Computed values

[r2SCAN+rVV10] RbSe6 in C2/c: bare plasma frequency ω_pl = 4.24 eV, √⟨v_F²⟩ = 12.7 ×10⁵ m/s, product of electrical resistivity ρ and carrier mean free path λ = 34.7 ×10⁻¹⁶ Ω m², lowest Drude plasma frequency = 0.13 eV, ω_p,max = 7.33 eV, best-axis ρλ = 11.6 ×10⁻¹⁶ Ω m²
[hybrid DFT (HSE06)] tetragonal Zr₃SiO₈ in I-42m, no. 121, Ni incorporated on the Zr sublattice (Ni_Zr), Wyck. 4d, x/a = 0, y/b = 0.5, z/c = 0.25 (remark: further charges may be stable): trap level E_t − E_v (2+/1-) = 0.49 eV, trap depth E_c − E_t (2+/1-) = 5.16 eV, trap level E_t − E_v (1-/2-) = 1.61 eV, trap depth E_c − E_t (1-/2-) = 4.05 eV, trap level E_t − E_v (2-/3-) = 5.55 eV, trap depth E_c − E_t (2-/3-) = 0.11 eV
[r2SCANh] tetragonal InTh₃N₅ in P4/ncc, no. 130: magnetization M = 0.00 μB/atom
[DFT (r2SCAN)] trigonal CeGdO₂S in P3m1, no. 156: average electron effective mass = 4.20 m_e
[r2SCAN+rVV10] gamma-PdCl2 in P21/c, at 600 K: lattice thermal conductivity κ_L of an individual 100 nm crystallite along the a axis = 0.84 W/m·K, lattice thermal conductivity κ_L of an individual 100 nm crystallite along the b axis = 1.6 W/m·K, grain-interior phonon thermal conductivity parallel to c at 100 nm grain size = 3.9 W/m·K
[DFT (r2SCAN)] hexagonal La₂ZnAl₃ in P6₃/mmc, no. 194: 3p orbital population per Al atom (occupied states) = 2.2, occupied Al 3p band centre relative to E_F = -2.66 eV
[DFT (r2SCAN)] hexagonal ZrFe₆Sn₆ in P6/mmm, no. 191: mean Bader basin volume V_Bader of Zr = 15.9 Å³, mean Bader basin volume V_Bader of Fe = 13.2 Å³, mean Bader basin volume V_Bader of Sn = 21.2 Å³
[r2SCAN with HSE06 band edges] SmBO3 in P-1 (remark: only lower bounds): p-type doping limit above the VBM = 1.29 eV
[DFT (r2SCAN)] cubic MgIrPtAl in F-43m, no. 216: bare plasma frequency ω_pl = 5.59 eV, √⟨v_F²⟩ = 7.11 ×10⁵ m/s, product of electrical resistivity ρ and carrier mean free path λ = 14.2 ×10⁻¹⁶ Ω m²
[r2SCAN+U] orthorhombic CaFe₃O₅ in Cmcm, no. 63: magnetization M = 0.00 μB/atom
[DFT (r2SCAN)] Cu2PdGeS4 in I-42m: unscreened plasma energy of the conduction electrons = 2.24 eV, minimum unscreened ħω_p over polarizations = 1.85 eV, energy of the lowest-lying plasmon = 19.01 eV, total solar absorptance of an opaque surface = 64 %, visible light transmittance of a 10 nm film = 65 %, width of the energy range where the principal components of Re ε differ in sign = 0.00 eV
[DFT (r2SCAN)] tetragonal La₂MgCu₂ in P4/mbm, no. 127: electric field gradient V_zz at La = 4.79 ×10²¹ V/m², EFG asymmetry (La) = 0.24, size of the La NMR quadrupolar coupling C_Q = 23.9 MHz, position of the highest-frequency peak in the lanthanum NQR spectrum = 5.09 MHz, electric field gradient V_zz at Mg = 0.65 ×10²¹ V/m², EFG asymmetry (Mg) = 0.00